First-principles data

formula; space group; theory; result
Ti₂IrAuAl₂; P6̄m2, no. 187; r²SCAN; "energy above hull 58 meV/atom; cohesive energy 5.24 eV/atom; states at Fermi level 0.43 per eV per atom; unenhanced Sommerfeld coefficient 6.12 mJ/(mol K²); density 9.57 g/cm³; formation energy with spin-orbit coupling -0.736 eV/atom"
Pa2H5; Ibam; r²SCAN; "energy above hull 26 meV/atom; cohesive energy 3.86 eV/atom; states at Fermi level 0.49 per eV per atom; unenhanced Sommerfeld coefficient 8.05 mJ/(mol K²); density 11.25 g/cm³; formation energy with spin-orbit coupling -0.384 eV/atom"
ScRhGa4; Cmcm; r²SCAN; "energy above hull 73 meV/atom; cohesive energy 4.06 eV/atom; states at Fermi level 0.29 per eV per atom; unenhanced Sommerfeld coefficient 4.14 mJ/(mol K²); density 7.05 g/cm³"
AcRhSiN; P4/nmm, no. 129; r²SCAN; "energy above hull 0.0 meV/atom; cohesive energy 5.95 eV/atom; states at Fermi level 0.28 per eV per atom; unenhanced Sommerfeld coefficient 2.64 mJ/(mol K²); density 8.89 g/cm³; formation energy with spin-orbit coupling -1.341 eV/atom"
RuTa₃Se₈; Imm2, no. 44; r2SCAN+rVV10; "energy above hull 24 meV/atom; cohesive energy 5.26 eV/atom; states at Fermi level 0.30 per eV per atom; unenhanced Sommerfeld coefficient 8.4 mJ/(mol K²); density 8.17 g/cm³; formation energy with spin-orbit coupling -0.815 eV/atom"
K₃PuZr₂Te₆; C2/m, no. 12; r2SCAN+rVV10; "energy above hull 12 meV/atom; cohesive energy 4.05 eV/atom; states at Fermi level 0.34 per eV per atom; unenhanced Sommerfeld coefficient 9.6 mJ/(mol K²); density 5.49 g/cm³; formation energy with spin-orbit coupling -1.242 eV/atom"
Mg₄Pd₅Sn; P4/mmm, no. 123; r²SCAN; "energy above hull 55 meV/atom; cohesive energy 3.71 eV/atom; states at Fermi level 0.36 per eV per atom; unenhanced Sommerfeld coefficient 8.5 mJ/(mol K²); density 7.65 g/cm³; formation energy with spin-orbit coupling -0.643 eV/atom"
SrMg3Rh; Pm-3m; r²SCAN; "energy above hull 33 meV/atom; cohesive energy 2.73 eV/atom; states at Fermi level 0.54 per eV per atom; unenhanced Sommerfeld coefficient 6.35 mJ/(mol K²); density 3.40 g/cm³"
Hf₂TiBi₂; Cmc2₁, no. 36; r²SCAN; "energy above hull 77 meV/atom; cohesive energy 4.56 eV/atom; states at Fermi level 0.65 per eV per atom; unenhanced Sommerfeld coefficient 7.70 mJ/(mol K²); density 12.07 g/cm³; formation energy with spin-orbit coupling -0.131 eV/atom"
YZr₂Ni; P4mm, no. 99; r²SCAN; "energy above hull 94 meV/atom; cohesive energy 5.17 eV/atom; states at Fermi level 0.72 per eV per atom; unenhanced Sommerfeld coefficient 6.76 mJ/(mol K²); density 6.29 g/cm³"
Ba2Pd5Sn3; Ibam; r²SCAN; "energy above hull 39 meV/atom; cohesive energy 4.12 eV/atom; states at Fermi level 0.49 per eV per atom; unenhanced Sommerfeld coefficient 11.6 mJ/(mol K²); density 8.21 g/cm³; formation energy with spin-orbit coupling -0.677 eV/atom"
FeCoAl2; P4/mmm; r²SCAN; "energy above hull 15 meV/atom; cohesive energy 4.52 eV/atom; states at Fermi level 0.26 per eV per atom; unenhanced Sommerfeld coefficient 2.48 mJ/(mol K²); density 5.86 g/cm³"
BaAu₂Bi₂; P2₁/m, no. 11; r2SCAN+rVV10; "energy above hull 0.0 meV/atom; cohesive energy 3.56 eV/atom; states at Fermi level 0.32 per eV per atom; unenhanced Sommerfeld coefficient 3.80 mJ/(mol K²); density 11.13 g/cm³; formation energy with spin-orbit coupling -0.544 eV/atom"
CuMnSn₂Te₅; Cmc2₁, no. 36; r2SCAN+rVV10; "energy above hull 87 meV/atom; cohesive energy 3.21 eV/atom; states at Fermi level 0.49 per eV per atom; unenhanced Sommerfeld coefficient 10.44 mJ/(mol K²); density 6.53 g/cm³; formation energy with spin-orbit coupling -0.200 eV/atom"
AgAl4; I4/m; r²SCAN; "energy above hull 66 meV/atom; cohesive energy 3.40 eV/atom; states at Fermi level 0.32 per eV per atom; unenhanced Sommerfeld coefficient 3.80 mJ/(mol K²); density 4.38 g/cm³"
CeTbEr2N4; P2/m; r²SCAN; "energy above hull 21 meV/atom; states at Fermi level 0.39 per eV per atom; unenhanced Sommerfeld coefficient 7.36 mJ/(mol K²); density 9.69 g/cm³; net moment without the 4f moments of Tb and Er 0.00 μB per formula unit"
RuRhSn4; I4/mcm; r²SCAN; "energy above hull 80 meV/atom; cohesive energy 4.33 eV/atom; states at Fermi level 0.43 per eV per atom; unenhanced Sommerfeld coefficient 6.12 mJ/(mol K²); density 9.48 g/cm³; formation energy with spin-orbit coupling -0.199 eV/atom"
MgTi4Te8; R-3m; r2SCAN+rVV10; "energy above hull 48 meV/atom; cohesive energy 4.02 eV/atom; states at Fermi level 0.51 per eV per atom; unenhanced Sommerfeld coefficient 15.7 mJ/(mol K²); density 5.72 g/cm³; formation energy with spin-orbit coupling -0.825 eV/atom"
Y₂GeS; R3̄m, no. 166; r²SCAN; "energy above hull 36 meV/atom; cohesive energy 5.46 eV/atom; states at Fermi level 0.17 per eV per atom; unenhanced Sommerfeld coefficient 1.64 mJ/(mol K²); density 4.97 g/cm³"
SrCa3Mg3; Cmmm; r²SCAN; "energy above hull 96 meV/atom; cohesive energy 1.87 eV/atom; states at Fermi level 0.73 per eV per atom; unenhanced Sommerfeld coefficient 12.04 mJ/(mol K²); density 1.84 g/cm³"
BaNiIrZn; R3m, no. 160; r²SCAN; "energy above hull 49 meV/atom; cohesive energy 4.06 eV/atom; states at Fermi level 0.60 per eV per atom; unenhanced Sommerfeld coefficient 5.60 mJ/(mol K²); density 8.62 g/cm³; formation energy with spin-orbit coupling -0.232 eV/atom"
BaCu₂Zn₅; Immm, no. 71; r²SCAN; "energy above hull 98 meV/atom; cohesive energy 2.25 eV/atom; states at Fermi level 0.49 per eV per atom; unenhanced Sommerfeld coefficient 9.28 mJ/(mol K²); density 6.66 g/cm³"
Ba3Bi2MnO9; P-3m1; r2SCAN+U; "energy above hull 41 meV/atom; states at Fermi level 0.07 per eV per atom; unenhanced Sommerfeld coefficient 2.6 mJ/(mol K²); density 7.67 g/cm³; formation energy with spin-orbit coupling -2.130 eV/atom"
V₈GaC₄; C2/m, no. 12; r²SCAN; "energy above hull 41 meV/atom; cohesive energy 5.97 eV/atom; states at Fermi level 0.69 per eV per atom; unenhanced Sommerfeld coefficient 21.3 mJ/(mol K²); density 6.03 g/cm³"